First-principles data

When Nb2Ni2Rh (P4/mbm, #127) is calculated with r²SCAN, the resistivity–mean free path product along the worst axis is 24.7 ×10⁻¹⁶ Ω m².